First-principles data

Q: What does r2SCAN+rVV10 give for BaMnSbF (space group P4/nmm)?
A: The field gradient Vzz (F) is 0.031 ×10²¹ V/m² and the field gradient's asymmetry (F) is 0.00.

Q: What does r2SCAN give for Ba2In (space group Pnma)?
A: The field gradient Vzz (In) is 5.87 ×10²¹ V/m², the field gradient's asymmetry (In) is 0.75, the quadrupole coupling size (In) is 110 MHz and the highest NQR line (In) is 17.4 MHz.

Q: What does r2SCAN+rVV10 give for PuCCl (space group C2/m)?
A: The field gradient Vzz (C) is -4.11 ×10²¹ V/m², the field gradient's asymmetry (C) is 0.15, the field gradient Vzz (Cl) is 1.17 ×10²¹ V/m², the field gradient's asymmetry (Cl) is 0.27, the quadrupole coupling size (Cl) is 2.31 MHz and the highest NQR line (Cl) is 1.17 MHz.

Task: estimate the r2SCAN result for Pt6InGe (space group P4/mmm).
Answer: field gradient Vzz (In) 1.66 ×10²¹ V/m², field gradient's asymmetry (In) 0.00, quadrupole coupling size (In) 30.9 MHz, highest NQR line (In) 5.16 MHz, field gradient Vzz (Ge) -1.20 ×10²¹ V/m² and field gradient's asymmetry (Ge) 0.00